Computed values

## Au2Ag2SnBi in I4mm
HSE06 results
remark: doubtful: it includes the strain energy of another functional's geometry
formation energy: -0.04 eV per atom